Calculated properties

CuTa4Te4 (Pbam, No. 55)
functional: rev-vdW-DF2
crystallographic density D_x: 9.34 g cm⁻³
formation energy with respect to competing phases: 55 meV/atom
total DOS at the Fermi energy: 0.96 per eV per atom

Ba2ScHfS6 (Fm-3m, No. 225)
functional: r²SCAN+rVV10
Drude plasma frequency: 2.25 eV
root mean square (RMS) electron velocity on the Fermi surface: 3.45 ×10⁵ m/s
figure of merit ρ_0λ: 33.9 ×10⁻¹⁶ Ω m²

LiGaS2 (I-42d)
functional: r2SCAN meta-GGA
remark: without LO-TO splitting
maximum zone-center phonon frequency (no LO-TO splitting): 380 cm⁻¹

CrB-type TaB(010) on cubic LaZn(110)
functional: r²SCAN+rVV10
work of separation (WoS): 3.74 J m⁻²
shortest interatomic distance across the interface: 2.53 angstrom
work function of the film minus that of the substrate: 1.47 eV